| compound | symmetry | method | remark | result | experimental value |
|---|---|---|---|---|---|
| La2ScGe2 | Immm | r²SCAN | metallic, and in good metals electrons carry most of the heat | electronic part of the thermal conductivity at 300 K derived from the electrical resistivity via the W–F law 14 W/(m·K); bulk/shear modulus ratio 1.48; P-wave velocity V<sub>P</sub> 4.61 km s⁻¹; transverse wave speed c<sub>T</sub> 2.75 km s⁻¹; mean acoustic wave velocity 3.04 km s⁻¹; glass limit of κ<sub>lat</sub> 0.63 W/(m·K) | - |
| pentamolybdenum trisilicide | P6<sub>3</sub>/mcm | r²SCAN | metallic, and in good metals electrons carry most of the heat | electronic part of the thermal conductivity at 300 K derived from the electrical resistivity via the W–F law 10 W/(m·K); bulk/shear modulus ratio 2.00; P-wave velocity V<sub>P</sub> 7.17 km s⁻¹; transverse wave speed c<sub>T</sub> 3.92 km s⁻¹; mean acoustic wave velocity 4.38 km s⁻¹; Debye temperature 535 K; glass limit of κ<sub>lat</sub> 1.4 W/(m·K) | Mo5Si3 (I4/mcm): Debye temperature = 521 K |
| manganese iron boride Mn<sub>2</sub>FeB<sub>2</sub> | P4/mbm | r²SCAN | metallic, and in good metals electrons carry most of the heat | PBEsol Wiedemann-Franz electronic thermal conductivity κ<sub>el</sub> at 300 K 23 W/(m·K); bulk/shear modulus ratio 1.35; P-wave velocity V<sub>P</sub> 7.93 km s⁻¹; transverse wave speed c<sub>T</sub> 4.84 km s⁻¹; mean acoustic wave velocity 5.35 km s⁻¹; Debye temperature 767 K; glass limit of κ<sub>lat</sub> 2.3 W/(m·K) | - |
| ordered Mg<sub>0.5</sub>Zn<sub>0.5</sub>Ag | Fm-3m | r²SCAN | metallic, and in good metals electrons carry most of the heat | electronic part of the thermal conductivity at 300 K derived from the electrical resistivity via the W–F law 150 W/(m·K); bulk/shear modulus ratio 3.18; P-wave velocity V<sub>P</sub> 4.04 km s⁻¹; transverse wave speed c<sub>T</sub> 1.90 km s⁻¹; mean acoustic wave velocity 2.14 km s⁻¹; Debye temperature 250 K; glass limit of κ<sub>lat</sub> 0.67 W/(m·K) | - |